Calculated properties

| Formula | Space group | Theory | Remark | Result |
|---|---|---|---|---|
| LiO3Ta | Cmcm, No. 63 | DFT (PBEsol) | - | unit cell volume 277.4 Å³; number of atoms in the cell 20 |
| TaTi3O8 | Pmmm | MACE-MPA-0 (machine-learned potential) | - | unit cell volume 133.2 Å³; number of atoms in the cell 12 |
| MoTe2 | P-62c | r2SCAN+rVV10 | - | unit cell volume 1131 Å³; number of formula units Z 14; volume per atom 26.92 Å³ |
| AuMg2Zr | P-3m1, No. 164 | r2SCAN meta-GGA | - | unit cell volume (Z = 2) 166.8 Å³ |
| double perovskite Ba2InO6Ta | - | SevenNet-0 (machine-learned potential) | - | unit cell volume (40 atoms) 592.7 Å³ |
| C3H9Br2IO | C2/c, No. 15 | DFT (PBEsol) | - | unit cell volume (128 atoms) 1828 Å³ |
| Cs2KLi3Se3O12 | Imm2 | r2SCAN+D3(BJ)-ATM | - | unit cell volume (42 atoms) 788.2 Å³ |
| AsTiV | P-62m, No. 189 | DFT (PBEsol) | - | unit cell volume 130.7 Å³; number of formula units Z 3 |
| Ag3Cu3Pt | Cmcm, No. 63 | r2SCAN meta-GGA | - | unit cell volume (28 atoms) 407.4 Å³; volume per atom 14.55 Å³ |
| H6Li2Pt | Fm-3m, No. 225 | r2SCANh | - | unit cell volume (Z = 4) 298.4 Å³ |
| LaO3Y | R-3, No. 148 | MACE-MPA-0 (machine-learned potential) | - | unit cell volume (hexagonal axes, Z = 6) 490.7 Å³ |
| BaCaAlNbO6 | F-43m | r2SCAN meta-GGA | - | unit cell volume 480.8 Å³; number of formula units Z 4; volume per atom 12.02 Å³ |
| Ge7O16Zr | I-4, No. 82 | HSE06 hybrid DFT | - | unit cell volume (Z = 2) 862.1 Å³ |
| Ba2CdMnO4 | P4/mmm, No. 123 | DFT (PBEsol) | - | unit cell volume 136.0 Å³; number of formula units Z 1 |
| CoNb4Ta4 | I4/mmm, No. 139 | HSE06 hybrid DFT | - | unit cell volume 307.4 Å³; number of formula units Z 2 |
| BeS | P-3m1, No. 164 | r2SCAN+rVV10 | - | unit cell volume (Z = 2) 63.26 Å³ |
| Pt12Si5 | I4/m | r2SCAN meta-GGA | - | unit cell volume 501.8 Å³; number of atoms in the cell 34 |
| CdMg6Se8Zn | Cmmm, No. 65 | MACE-MPA-0 (machine-learned potential) | - | unit cell volume 673.2 Å³; number of atoms in the cell 32 |
| Co2Cu2Ni | C2/m, No. 12 | HSE06 hybrid DFT | doubtful: it relaxed to a cell whose proportions differ from the given one's by over 8% | unit cell volume 121.6 Å³; number of formula units Z 2; volume per atom 12.16 Å³ |
| B2BaN4Sr2 | I4/mmm, No. 139 | r2SCAN+rVV10 | - | unit cell volume 300.6 Å³; number of formula units Z 2 |
| BrHNa2O | P21/m, No. 11 | r2SCAN+rVV10 | - | unit cell volume (10 atoms) 162.2 Å³; volume per atom 16.22 Å³ |
| CsI5In4 | I4/m, No. 87 | DFT (PBEsol) | - | unit cell volume (20 atoms) 852.5 Å³; volume per atom 42.63 Å³ |
| Cs2Pb2Te3 | C2/c, No. 15 | r2SCAN+rVV10 | - | unit cell volume 1199 Å³; number of formula units Z 4 |
| Ba2ScO3Cl | P4/nmm | MACE-MPA-0 (machine-learned potential) | - | unit cell volume 274.3 Å³; number of formula units Z 2 |